DFT results

Y3Co3In (Cmcm)
functional: r2SCAN
partial DOS of Y 4d states at E_F per eV and Y atom: 0.48
partial DOS of Co 3d states at E_F per eV and Co atom: 0.64
partial DOS of In 5s states at E_F per eV and In atom: 0.025
partial DOS of In 5p states at E_F per eV and In atom: 0.55

orthorhombic AuAg3 (#59)
functional: r2SCAN
partial DOS of Ag 4d states at E_F per eV and Ag atom: 0.041
partial DOS of Au 5d states at E_F per eV and Au atom: 0.061

orthorhombic VSnMnSe3 (#63)
functional: r2SCAN
partial DOS of Mn 3d states at E_F per eV and Mn atom: 0.16
partial DOS of Sn 5s states at E_F per eV and Sn atom: 0.056
partial DOS of Sn 5p states at E_F per eV and Sn atom: 0.20
partial DOS of V 3d states at E_F per eV and V atom: 1.17
partial DOS of Se 4p states at E_F per eV and Se atom: 0.19

Pt2Cu3Au2 (C2/m)
functional: r2SCAN
partial DOS of Pt 5d states at E_F per eV and Pt atom: 0.49
partial DOS of Cu 3d states at E_F per eV and Cu atom: 0.14
partial DOS of Au 5d states at E_F per eV and Au atom: 0.10

NbNi2Zn (P4/mmm)
functional: r2SCAN
partial DOS of Nb 4d states at E_F per eV and Nb atom: 0.79
partial DOS of Ni 3d states at E_F per eV and Ni atom: 0.56
partial DOS of Zn 3d states at E_F per eV and Zn atom: 0.009

monoclinic UTh2La3N6 (#12)
functional: r2SCAN
partial DOS of La 5d states at E_F per eV and La atom: 0.59
partial DOS of La 4f states at E_F per eV and La atom: 0.068
partial DOS of Th 6d states at E_F per eV and Th atom: 0.30
partial DOS of Th 5f states at E_F per eV and Th atom: 0.12
partial DOS of U 6d states at E_F per eV and U atom: 0.060
partial DOS of U 5f states at E_F per eV and U atom: 0.94

tetragonal Al2YGe (#123)
functional: r2SCAN
partial DOS of Y 4d states at E_F per eV and Y atom: 0.37
partial DOS of Al 3p states at E_F per eV and Al atom: 0.25
partial DOS of Ge 4s states at E_F per eV and Ge atom: 0.077
partial DOS of Ge 4p states at E_F per eV and Ge atom: 0.22

trigonal Rh2NiSr3O9 (#164)
functional: r2SCAN+U
partial DOS of Sr 4d states at E_F per eV and Sr atom: 0.045
partial DOS of Ni 3d states at E_F per eV and Ni atom: 0.094
partial DOS of Rh 4d states at E_F per eV and Rh atom: 0.97
partial DOS of O 2p states at E_F per eV and O atom: 0.23

monoclinic Ga3ZnBa3 (#12)
functional: r2SCAN
partial DOS of Ba 5d states at E_F per eV and Ba atom: 0.43
partial DOS of Zn 3d states at E_F per eV and Zn atom: 0.010
partial DOS of Ga 4s states at E_F per eV and Ga atom: 0.019
partial DOS of Ga 4p states at E_F per eV and Ga atom: 0.46

rhombohedral ZnCuPdSr (#160)
functional: r2SCAN
partial DOS of Sr 4d states at E_F per eV and Sr atom: 0.50
partial DOS of Pd 4d states at E_F per eV and Pd atom: 0.16
partial DOS of Cu 3d states at E_F per eV and Cu atom: 0.078
partial DOS of Zn 3d states at E_F per eV and Zn atom: 0.011

hexagonal Co3HfB2 (#191)
functional: r2SCAN
partial DOS of Hf 5d states at E_F per eV and Hf atom: 0.16
partial DOS of Co 3d states at E_F per eV and Co atom: 0.46
partial DOS of B 2p states at E_F per eV and B atom: 0.13

monoclinic SnPdTe3 (#11)
functional: r2SCAN+rVV10
partial DOS of Pd 4d states at E_F per eV and Pd atom: 0.28
partial DOS of Sn 5s states at E_F per eV and Sn atom: 0.095
partial DOS of Sn 5p states at E_F per eV and Sn atom: 0.18
partial DOS of Te 5s states at E_F per eV and Te atom: 0.023
partial DOS of Te 5p states at E_F per eV and Te atom: 0.37

monoclinic Y6C2Se3S (#12)
functional: r2SCAN
partial DOS of Y 4d states at E_F per eV and Y atom: 0.56
partial DOS of C 2p states at E_F per eV and C atom: 0.073
partial DOS of Se 4p states at E_F per eV and Se atom: 0.064
partial DOS of S 3p states at E_F per eV and S atom: 0.049

hexagonal Ga3NiLa3Ge2 (#189)
functional: r2SCAN
partial DOS of Ge 4p states at E_F per eV and Ge atom: 0.21

orthorhombic Pt3Ge (#63)
functional: r2SCAN
partial DOS of Pt 5d states at E_F per eV and Pt atom: 0.39
partial DOS of Ge 4s states at E_F per eV and Ge atom: 0.11
partial DOS of Ge 4p states at E_F per eV and Ge atom: 0.18

monoclinic Ru2Ca2As2N (#12)
functional: r2SCAN
partial DOS of Ca 3d states at E_F per eV and Ca atom: 0.23
partial DOS of Ru 4d states at E_F per eV and Ru atom: 0.86
partial DOS of As 4s states at E_F per eV and As atom: 0.020
partial DOS of As 4p states at E_F per eV and As atom: 0.25
partial DOS of N 2p states at E_F per eV and N atom: 0.31

orthorhombic Zn2Ca2Sr (#65)
functional: r2SCAN
partial DOS of Sr 4d states at E_F per eV and Sr atom: 1.09
partial DOS of Ca 3d states at E_F per eV and Ca atom: 0.63
partial DOS of Zn 3d states at E_F per eV and Zn atom: 0.005

tetragonal ordered Zr0.5Ti0.5Al (#123)
functional: r2SCAN
partial DOS of Zr 4d states at E_F per eV and Zr atom: 0.96
partial DOS of Ti 3d states at E_F per eV and Ti atom: 1.46
partial DOS of Al 3p states at E_F per eV and Al atom: 0.24

orthorhombic InAg2Ca2 (#71)
functional: r2SCAN
partial DOS of Ca 3d states at E_F per eV and Ca atom: 0.35
partial DOS of Ag 4d states at E_F per eV and Ag atom: 0.040
partial DOS of In 5s states at E_F per eV and In atom: 0.030
partial DOS of In 5p states at E_F per eV and In atom: 0.86

rhombohedral Sn2AuAg (#160)
functional: r2SCAN
partial DOS of Ag 4d states at E_F per eV and Ag atom: 0.051
partial DOS of Au 5d states at E_F per eV and Au atom: 0.094
partial DOS of Sn 5s states at E_F per eV and Sn atom: 0.087
partial DOS of Sn 5p states at E_F per eV and Sn atom: 0.46

Cu3Ag (Cmcm)
functional: r2SCAN
partial DOS of Cu 3d states at E_F per eV and Cu atom: 0.098
partial DOS of Ag 4d states at E_F per eV and Ag atom: 0.054

cubic Rh7Mg4Ge6 (#229)
functional: r2SCAN
partial DOS of Rh 4d states at E_F per eV and Rh atom: 0.47
partial DOS of Ge 4s states at E_F per eV and Ge atom: 0.032
partial DOS of Ge 4p states at E_F per eV and Ge atom: 0.40

tetragonal NiUC2 (#129)
functional: r2SCAN
partial DOS of U 6d states at E_F per eV and U atom: 0.13
partial DOS of U 5f states at E_F per eV and U atom: 0.80
partial DOS of Ni 3d states at E_F per eV and Ni atom: 0.12
partial DOS of C 2p states at E_F per eV and C atom: 0.027

monoclinic NiMg3La (#11)
functional: r2SCAN
partial DOS of La 5d states at E_F per eV and La atom: 0.85
partial DOS of La 4f states at E_F per eV and La atom: 0.095
partial DOS of Ni 3d states at E_F per eV and Ni atom: 0.32